{"compound": "Co₂La₂Si", "space_group": "C2/c", "method": "r2SCAN", "Fermi-level DOS projected onto La 5d orbitals (per eV per La atom)": 0.24, "Fermi-level DOS projected onto La 4f orbitals (per eV per La atom)": 0.034, "Fermi-level DOS projected onto Co 3d orbitals (per eV per Co atom)": 0.28, "Fermi-level DOS projected onto Si 3p orbitals (per eV per Si atom)": 0.18}
{"compound": "Al₅Ir₂", "space_group": "P6₃/mmc", "method": "r2SCAN", "Fermi-level DOS projected onto Ir 5d orbitals (per eV per Ir atom)": 0.093, "Fermi-level DOS projected onto Al 3p orbitals (per eV per Al atom)": 0.063}
{"compound": "Nb₂TaTi₈", "space_group": "C2/m", "method": "r2SCAN", "Fermi-level DOS projected onto Ti 3d orbitals (per eV per Ti atom)": 1.07, "Fermi-level DOS projected onto Ta 5d orbitals (per eV per Ta atom)": 0.77, "Fermi-level DOS projected onto Nb 4d orbitals (per eV per Nb atom)": 0.83}
{"compound": "Ti2NiZn", "space_group": "P4mm", "method": "r2SCAN", "Fermi-level DOS projected onto Ti 3d orbitals (per eV per Ti atom)": 0.69, "Fermi-level DOS projected onto Ni 3d orbitals (per eV per Ni atom)": 0.38, "Fermi-level DOS projected onto Zn 3d orbitals (per eV per Zn atom)": 0.007}
{"compound": "CrSnTe3", "space_group": "P21/m", "method": "r²SCAN+rVV10", "Fermi-level DOS projected onto Cr 3d orbitals (per eV per Cr atom)": 0.23, "Fermi-level DOS projected onto Sn 5s orbitals (per eV per Sn atom)": 0.22, "Fermi-level DOS projected onto Sn 5p orbitals (per eV per Sn atom)": 0.17, "Fermi-level DOS projected onto Te 5s orbitals (per eV per Te atom)": 0.009, "Fermi-level DOS projected onto Te 5p orbitals (per eV per Te atom)": 0.37}
{"compound": "Zr3Pd2In", "space_group": "P4/mmm", "method": "r2SCAN", "Fermi-level DOS projected onto Zr 4d orbitals (per eV per Zr atom)": 1.17, "Fermi-level DOS projected onto Pd 4d orbitals (per eV per Pd atom)": 0.30, "Fermi-level DOS projected onto In 5s orbitals (per eV per In atom)": 0.021, "Fermi-level DOS projected onto In 5p orbitals (per eV per In atom)": 0.17}
{"compound": "Ru₂TaMg", "space_group": "Fm3̄m", "method": "r2SCAN", "Fermi-level DOS projected onto Ta 5d orbitals (per eV per Ta atom)": 0.56, "Fermi-level DOS projected onto Ru 4d orbitals (per eV per Ru atom)": 0.77}
{"compound": "IrZr₂", "space_group": "I4/mcm", "method": "r2SCAN", "Fermi-level DOS projected onto Zr 4d orbitals (per eV per Zr atom)": 1.08, "Fermi-level DOS projected onto Ir 5d orbitals (per eV per Ir atom)": 0.38}